## CsMnIrH6 [P213]
PET-OMat, harmonic, on a structure that the potential relaxed and DFT didn't results
ω_upper/ω_lower of the lowest phonon gap (MLIP, 1 if none): 1.32
MLIP zero-point energy E_ZPE: 138.5 meV atom⁻¹
vibrational contribution to the entropy at T = 298 K (ML potential): 166.5 J/(mol K)

## BaLaMnF7 [P21/c]
PET-OMat, harmonic, on a structure that the potential relaxed and DFT didn't results
ω_upper/ω_lower of the lowest phonon gap (MLIP, 1 if none): 1
MLIP zero-point energy E_ZPE: 38.5 meV atom⁻¹
vibrational contribution to the entropy at T = 298 K (ML potential): 299 J/(mol K)

## ordered W0.5Mo1.5N3 [P6_3/mcm]
PET-MAD, harmonic, on a structure that the potential relaxed and DFT didn't results
ω_upper/ω_lower of the lowest phonon gap (MLIP, 1 if none): 1.26
MLIP zero-point energy E_ZPE: 76.5 meV atom⁻¹
vibrational contribution to the entropy at T = 298 K (ML potential): 78.5 J/(mol K)

## Al2CS [R-3m]
a learned potential, harmonic, on a structure that the potential relaxed and DFT didn't results
ω_upper/ω_lower of the lowest phonon gap (MLIP, 1 if none): 1.12
MLIP zero-point energy E_ZPE: 76.1 meV atom⁻¹
vibrational contribution to the entropy at T = 298 K (ML potential): 61.6 J/(mol K)

## Cu5Ir3 [P4_132]
PET-MAD, harmonic, on a structure that the potential relaxed and DFT didn't results
ω_upper/ω_lower of the lowest phonon gap (MLIP, 1 if none): 1
MLIP zero-point energy E_ZPE: 28.6 meV atom⁻¹
vibrational contribution to the entropy at T = 298 K (ML potential): 276.0 J/(mol K)

## Ca3F3N [Pm-3m]
a learned potential, harmonic, on a structure that the potential relaxed and DFT didn't results
ω_upper/ω_lower of the lowest phonon gap (MLIP, 1 if none): 1.03
MLIP zero-point energy E_ZPE: 48.3 meV atom⁻¹
vibrational contribution to the entropy at T = 298 K (ML potential): 164.5 J/(mol K)

## CrCuMgTe3 [P3m1]
PET-OMat, harmonic, on a structure that the potential relaxed and DFT didn't results
ω_upper/ω_lower of the lowest phonon gap (MLIP, 1 if none): 1
MLIP zero-point energy E_ZPE: 23.5 meV atom⁻¹
vibrational contribution to the entropy at T = 298 K (ML potential): 244.2 J/(mol K)

## TaMnSi2 [Cmmm]
PET-OMat, harmonic, on a structure that the potential relaxed and DFT didn't results
ω_upper/ω_lower of the lowest phonon gap (MLIP, 1 if none): 1
MLIP zero-point energy E_ZPE: 47.4 meV atom⁻¹
vibrational contribution to the entropy at T = 298 K (ML potential): 98.4 J/(mol K)

## AgMg3Sb3 [Cm]
PET-MAD, harmonic, on a structure that the potential relaxed and DFT didn't results
ω_upper/ω_lower of the lowest phonon gap (MLIP, 1 if none): 1
MLIP zero-point energy E_ZPE: 25.2 meV atom⁻¹
vibrational contribution to the entropy at T = 298 K (ML potential): 280.7 J/(mol K)

## MoN4Yb2 [Pnma]
PET-OMat, harmonic, on a structure that the potential relaxed and DFT didn't results
ω_upper/ω_lower of the lowest phonon gap (MLIP, 1 if none): 1.08
MLIP zero-point energy E_ZPE: 65.8 meV atom⁻¹
vibrational contribution to the entropy at T = 298 K (ML potential): 149.8 J/(mol K)

## CuNb7S16 [P2/c]
a learned potential, harmonic, on a structure that the potential relaxed and DFT didn't results
ω_upper/ω_lower of the lowest phonon gap (MLIP, 1 if none): 1.03
MLIP zero-point energy E_ZPE: 46.1 meV atom⁻¹
vibrational contribution to the entropy at T = 298 K (ML potential): 607 J/(mol K)

## Nd2O10Tb4 [P2/m]
PET-OMat, harmonic, on a structure that the potential relaxed and DFT didn't results
ω_upper/ω_lower of the lowest phonon gap (MLIP, 1 if none): 1.41
MLIP zero-point energy E_ZPE: 53.9 meV atom⁻¹
vibrational contribution to the entropy at T = 298 K (ML potential): 392 J/(mol K)

## BRu3Zr [Pm-3m]
a learned potential, harmonic, on a structure that the potential relaxed and DFT didn't results
ω_upper/ω_lower of the lowest phonon gap (MLIP, 1 if none): 2.15
MLIP zero-point energy E_ZPE: 51.6 meV atom⁻¹
vibrational contribution to the entropy at T = 298 K (ML potential): 128.5 J/(mol K)

## O6Ru2Zr [Pmn2_1]
PET-OMat, harmonic, on a structure that the potential relaxed and DFT didn't results
ω_upper/ω_lower of the lowest phonon gap (MLIP, 1 if none): 1
MLIP zero-point energy E_ZPE: 70.7 meV atom⁻¹
vibrational contribution to the entropy at T = 298 K (ML potential): 150.3 J/(mol K)

## Ta2Si4O13 [P321]
a learned potential, harmonic, on a structure that the potential relaxed and DFT didn't results
ω_upper/ω_lower of the lowest phonon gap (MLIP, 1 if none): 1.19
MLIP zero-point energy E_ZPE: 93.5 meV atom⁻¹
vibrational contribution to the entropy at T = 298 K (ML potential): 310 J/(mol K)

## CaAl2TaS6 [P-1]
PET-OMat, harmonic, on a structure that the potential relaxed and DFT didn't results
ω_upper/ω_lower of the lowest phonon gap (MLIP, 1 if none): 1
MLIP zero-point energy E_ZPE: 44.7 meV atom⁻¹
vibrational contribution to the entropy at T = 298 K (ML potential): 277 J/(mol K)

## BPd3 [Pnma]
a learned potential, harmonic, on a structure that the potential relaxed and DFT didn't results
ω_upper/ω_lower of the lowest phonon gap (MLIP, 1 if none): 1.4
MLIP zero-point energy E_ZPE: 40.4 meV atom⁻¹
vibrational contribution to the entropy at T = 298 K (ML potential): 117.6 J/(mol K)

## F6SnTi [P2_1]
a learned potential, harmonic, on a structure that the potential relaxed and DFT didn't results
ω_upper/ω_lower of the lowest phonon gap (MLIP, 1 if none): 1.09
MLIP zero-point energy E_ZPE: 51.2 meV atom⁻¹
vibrational contribution to the entropy at T = 298 K (ML potential): 221.6 J/(mol K)

## OS4SnSr3 [Pca2_1]
PET-MAD, harmonic, on a structure that the potential relaxed and DFT didn't results
ω_upper/ω_lower of the lowest phonon gap (MLIP, 1 if none): 1.14
MLIP zero-point energy E_ZPE: 36.0 meV atom⁻¹
vibrational contribution to the entropy at T = 298 K (ML potential): 290.7 J/(mol K)

## Zr2Al [P63/m]
a learned potential, harmonic, on a structure that the potential relaxed and DFT didn't results
ω_upper/ω_lower of the lowest phonon gap (MLIP, 1 if none): 1.25
MLIP zero-point energy E_ZPE: 34.1 meV atom⁻¹
vibrational contribution to the entropy at T = 298 K (ML potential): 94.2 J/(mol K)

## CN4Ti2 [P-3m1]
PET-MAD, harmonic, on a structure that the potential relaxed and DFT didn't results
ω_upper/ω_lower of the lowest phonon gap (MLIP, 1 if none): 1.12
MLIP zero-point energy E_ZPE: 96.9 meV atom⁻¹
vibrational contribution to the entropy at T = 298 K (ML potential): 105.7 J/(mol K)

## Al2GeTe [I-42d]
a learned potential, harmonic, on a structure that the potential relaxed and DFT didn't results
ω_upper/ω_lower of the lowest phonon gap (MLIP, 1 if none): 1.3
MLIP zero-point energy E_ZPE: 38.5 meV atom⁻¹
vibrational contribution to the entropy at T = 298 K (ML potential): 124.4 J/(mol K)

## FeN6P3 [P4_32_12]
PET-OMat, harmonic, on a structure that the potential relaxed and DFT didn't results
ω_upper/ω_lower of the lowest phonon gap (MLIP, 1 if none): 1.07
MLIP zero-point energy E_ZPE: 105.4 meV atom⁻¹
vibrational contribution to the entropy at T = 298 K (ML potential): 113 J/(mol K)

## PdS6TaY2 [P2_1/c]
PET-MAD, harmonic, on a structure that the potential relaxed and DFT didn't results
ω_upper/ω_lower of the lowest phonon gap (MLIP, 1 if none): 1.12
MLIP zero-point energy E_ZPE: 35.2 meV atom⁻¹
vibrational contribution to the entropy at T = 298 K (ML potential): 323 J/(mol K)

## RhS4ScSr [P2_1/m]
PET-MAD, harmonic, on a structure that the potential relaxed and DFT didn't results
ω_upper/ω_lower of the lowest phonon gap (MLIP, 1 if none): 1
MLIP zero-point energy E_ZPE: 39.9 meV atom⁻¹
vibrational contribution to the entropy at T = 298 K (ML potential): 196.0 J/(mol K)

## Ag2S2SeSn [Cmc2_1], element: Ag
a learned potential, harmonic, on a structure that the potential relaxed and DFT didn't results
ω_upper/ω_lower of the lowest phonon gap (MLIP, 1 if none): 1.35
MLIP zero-point energy E_ZPE: 29.0 meV atom⁻¹
vibrational contribution to the entropy at T = 298 K (ML potential): 249.0 J/(mol K)
silver phonon band centre from a machine-learned interatomic potential: 69 cm^-1

## Al3Zr5 [P-3m1]
a learned potential, harmonic, on a structure that the potential relaxed and DFT didn't results
ω_upper/ω_lower of the lowest phonon gap (MLIP, 1 if none): 1.03
MLIP zero-point energy E_ZPE: 35.1 meV atom⁻¹
vibrational contribution to the entropy at T = 298 K (ML potential): 245.6 J/(mol K)

## Al2O7Si2 [C2/c]
a learned potential, harmonic, on a structure that the potential relaxed and DFT didn't results
ω_upper/ω_lower of the lowest phonon gap (MLIP, 1 if none): 1.06
MLIP zero-point energy E_ZPE: 101.8 meV atom⁻¹
vibrational contribution to the entropy at T = 298 K (ML potential): 130 J/(mol K)
lab value: Al2O7Si2 (metakaolinite): standard entropy = 32.8 cal/(mol K) (298 K)

## Ga2Pb13Y5 [Pm], element: Y
a learned potential, harmonic, on a structure that the potential relaxed and DFT didn't results
ω_upper/ω_lower of the lowest phonon gap (MLIP, 1 if none): 1
MLIP zero-point energy E_ZPE: 14.2 meV atom⁻¹
vibrational contribution to the entropy at T = 298 K (ML potential): 1048 J/(mol K)
yttrium phonon band centre from a machine-learned interatomic potential: 92 cm^-1
MLIP-predicted per-axis RMS thermal displacement of Y atoms at 298 K: 0.148 Å

## CoIrTi4 [Cmmm]
PET-OMat, harmonic, on a structure that the potential relaxed and DFT didn't results
ω_upper/ω_lower of the lowest phonon gap (MLIP, 1 if none): 1
MLIP zero-point energy E_ZPE: 37.0 meV atom⁻¹
vibrational contribution to the entropy at T = 298 K (ML potential): 172.8 J/(mol K)

## Al3MgO [P3m1]
PET-MAD, harmonic, on a structure that the potential relaxed and DFT didn't results
ω_upper/ω_lower of the lowest phonon gap (MLIP, 1 if none): 1.16
MLIP zero-point energy E_ZPE: 53.6 meV atom⁻¹
vibrational contribution to the entropy at T = 298 K (ML potential): 110.0 J/(mol K)

## CaGeO3 [Pbca]
a learned potential, harmonic, on a structure that the potential relaxed and DFT didn't results
ω_upper/ω_lower of the lowest phonon gap (MLIP, 1 if none): 1.28
MLIP zero-point energy E_ZPE: 71.9 meV atom⁻¹
vibrational contribution to the entropy at T = 298 K (ML potential): 94.0 J/(mol K)
lab value: CaGeO3 (triclinic, P-1): standard entropy = 87.4 J/(mol K) (298 K)